r2SCAN gives monoclinic Zn9Au3Y in C2/m an unscreened Drude plasma energy of 5.17 eV, a minimum Drude plasma frequency over polarization directions of 4.70 eV, a lowest plasmon energy ħω_pl of 11.76 eV, a −ε′/ε″ (633 nm) of 1.0, a solar absorptance of an opaque sample of 27 % and a visible light transmission (VLT) through a 10 nm film of 34 %.

MACE-MPA-0 (machine-learned potential) predicts that tetragonal PtCoMnMg in P-42m (-1% biaxial strain in the (100) plane) has a V/N of 14.0 Å³ per atom.

r2SCAN predicts that orthorhombic Zn2Pt5Si in Pbam has a reflectance (λ = 450 nm) of 55 %, a reflectance (λ = 550 nm) of 62 %, a reflectance (λ = 633 nm) of 65 % and a reflectance (λ = 650 nm) of 67 %.

r2SCAN gives triclinic Ag2GeAsSe4 in P1 a ΔH_f of -0.14 eV/atom.

r2SCAN+U gives orthorhombic FeZnSiO4 in Cmcm a total magnetic moment per atom of 0.00 μB/atom.

r2SCAN+U gives monoclinic PuInTl2Cl6 in P21/c a spontaneous magnetization of 0.18 T.

HSE06 gives tetragonal Pb2Ba2As2O in I4/mmm a minimum optical phonon frequency ω_min at the Γ point (imaginary modes negative) of -133.7 cm^-1.

r2SCAN predicts that Sc2HfAlN in P4/mmm has an unscreened plasma frequency of 3.98 eV, a root-mean-square Fermi velocity of 4.57 ×10⁵ m/s, a ρ_0 × λ of 14.4 ×10⁻¹⁶ Ω m², a lowest free-carrier plasma energy of 3.91 eV, a largest intraband plasma frequency of 4.13 eV and a ρλ along the most favorable axis of 13.5 ×10⁻¹⁶ Ω m².

r2SCAN+rVV10 predicts that orthorhombic AlSr3P3 in Cmce has an energy above the hull (EAH) of 0.0 meV/atom, an atomisation energy per atom of 4.15 eV/atom and a density of 3.43 g/cm³.

r2SCAN gives the (100) surface of La2Si3O9 in C2/m (ending in O over LaO) an energy of filled surface states above the top of the valence band of 0.32 eV, an offset of the empty surface band minimum below the bulk CBM of 0.39 eV and an isotropic surface stress f (tensile positive) of 1.5 N/m.

r2SCAN+SOC gives a (001) slab of orthorhombic Ru6TaTi5 in Immm (6.5 Å film) (remark: doubtful) a DOS within ~0.2 eV of E_F of 0.675 states/eV per atom.

r2SCAN+rVV10 with HSE06 band edges predicts that cubic SrTiO3 (100) with a cubic LiI (100) overlayer has a valence band discontinuity ΔE_v (positive if higher in LiI) of 1.78 eV and a conduction band discontinuity ΔE_c (positive if higher in LiI) of 3.41 eV.